Simulation summary

rhombohedral PbAg6F12 in R-3
functional: DFT (r2SCAN)
energy above hull: 20 meV/atom
cohesive energy: 3.09 eV/atom
states at Fermi level: 0.42 per eV per atom
unenhanced Sommerfeld coefficient: 19.0 mJ/(mol K²)
density: 6.16 g/cm³
formation energy with spin-orbit coupling: -1.461 eV/atom

NiZrSe2 in P2/m
functional: DFT (r2SCAN)
energy above hull: 97 meV/atom
cohesive energy: 4.94 eV/atom
states at Fermi level: 0.11 per eV per atom
unenhanced Sommerfeld coefficient: 1.04 mJ/(mol K²)
density: 6.59 g/cm³

tetragonal ZrScAs2 in I41/amd
functional: DFT (r2SCAN)
energy above hull: 12 meV/atom
cohesive energy: 5.32 eV/atom
states at Fermi level: 0.40 per eV per atom
unenhanced Sommerfeld coefficient: 3.76 mJ/(mol K²)
density: 5.84 g/cm³

β-AgMgSb
functional: DFT (r2SCAN)
energy above hull: 46 meV/atom
cohesive energy: 2.62 eV/atom
states at Fermi level: 0.10 per eV per atom
unenhanced Sommerfeld coefficient: 0.69 mJ/(mol K²)
density: 6.33 g/cm³
formation energy with spin-orbit coupling: -0.241 eV/atom

hexagonal SnPtLu in P-62m
functional: DFT (r2SCAN)
energy above hull: 0.0 meV/atom
cohesive energy: 5.55 eV/atom
states at Fermi level: 0.29 per eV per atom
unenhanced Sommerfeld coefficient: 2.04 mJ/(mol K²)
density: 13.01 g/cm³
formation energy with spin-orbit coupling: -1.117 eV/atom

tetragonal AgTe2Se in I4mm
functional: r²SCAN+rVV10
energy above hull: 39 meV/atom
cohesive energy: 2.73 eV/atom
states at Fermi level: 0.28 per eV per atom
unenhanced Sommerfeld coefficient: 2.60 mJ/(mol K²)
density: 7.15 g/cm³
formation energy with spin-orbit coupling: -0.012 eV/atom

tetragonal RhLaPN in P4/nmm
functional: DFT (r2SCAN)
energy above hull: 0.0 meV/atom
cohesive energy: 5.77 eV/atom
states at Fermi level: 0.42 per eV per atom
unenhanced Sommerfeld coefficient: 4.00 mJ/(mol K²)
density: 7.53 g/cm³

Ir2Zn5Ga in Immm
functional: DFT (r2SCAN)
energy above hull: 75 meV/atom
cohesive energy: 3.30 eV/atom
states at Fermi level: 0.27 per eV per atom
unenhanced Sommerfeld coefficient: 5.12 mJ/(mol K²)
density: 10.41 g/cm³
formation energy with spin-orbit coupling: -0.230 eV/atom

Hf5PdSn3 in P63/mcm
functional: DFT (r2SCAN)
energy above hull: 42 meV/atom
cohesive energy: 5.56 eV/atom
states at Fermi level: 0.63 per eV per atom
unenhanced Sommerfeld coefficient: 13.41 mJ/(mol K²)
density: 12.03 g/cm³
formation energy with spin-orbit coupling: -0.485 eV/atom

rhombohedral Au6Mg8Sc in R-3
functional: DFT (r2SCAN)
energy above hull: 35 meV/atom
cohesive energy: 3.11 eV/atom
states at Fermi level: 0.37 per eV per atom
unenhanced Sommerfeld coefficient: 13.1 mJ/(mol K²)
density: 7.80 g/cm³
formation energy with spin-orbit coupling: -0.587 eV/atom

monoclinic NbTi2Sc3N6 in C2/m
functional: DFT (r2SCAN)
energy above hull: 47 meV/atom
cohesive energy: 6.67 eV/atom
states at Fermi level: 0.34 per eV per atom
unenhanced Sommerfeld coefficient: 9.7 mJ/(mol K²)
density: 5.37 g/cm³

tetragonal Pt5NiCo4 in P4/mmm
functional: DFT (r2SCAN)
energy above hull: 5 meV/atom
cohesive energy: 5.33 eV/atom
states at Fermi level: 0.83 per eV per atom
unenhanced Sommerfeld coefficient: 19.6 mJ/(mol K²)
density: 15.86 g/cm³
formation energy with spin-orbit coupling: -0.124 eV/atom